First-principles data

Crystal  Symmetry  Theory  Result
YCoB5O10  #14  r2SCAN+U  unit cell volume 606.6 Å³; number of atoms in the cell 68
La47RuAl16  #139  DFT-PBEsol  unit cell volume 3693 Å³; number of formula units Z 2
α-SnO  P4/nmm  RPBE  unit cell volume (Z = 2) 88.24 Å³
Sr3LaSbTe3  #123  r2SCAN+rVV10  unit cell volume 290.9 Å³; number of atoms in the cell 8
PbSn4Te5  #139  DFT-PBEsol  unit cell volume (Z = 2) 632.2 Å³; volume per atom 31.61 Å³
V2Co  I4/mcm  LAK  unit cell volume (12 atoms) 155.3 Å³
LiHgPb2  #99  DFT-r2SCAN  unit cell volume 99.16 Å³; number of formula units Z 1
Mg4SSe3  Pm-3m  PET-OMat-S (machine-learned potential)  unit cell volume 161.3 Å³; number of formula units Z 1
BaWSe4  I41/amd  PET-OMat-S+D3(BJ) (machine-learned potential)  unit cell volume (Z = 4) 848.3 Å³
CaLaCd2Si2  #44  MACE-MPA-0 (machine-learned potential)  unit cell volume (24 atoms) 577.9 Å³
Y2CoNi5  #160  DFT-PBE  unit cell volume (hexagonal axes) 1034 Å³; number of atoms in the cell 72
SrCa3Sb8  #8  DFT-r2SCAN  unit cell volume 727.2 Å³; number of formula units Z 2
A15 V3Sn  -  TM  unit cell volume (8 atoms) 119.3 Å³
Ti3VO8  #8  MACE-MPA-0 (machine-learned potential)  unit cell volume 282.0 Å³; number of atoms in the cell 24
Cu2Si  #225  SCAN  unit cell volume 162.7 Å³; number of atoms in the cell 12
Pt2SiGe3  #224  DFT-r2SCAN  unit cell volume 211.8 Å³; number of formula units Z 2